Simulation summary

FeO (P4/nmm)
functional: r²SCAN
unit cell volume (Z = 2): 38.40 Å³
volume per atom: 9.600 Å³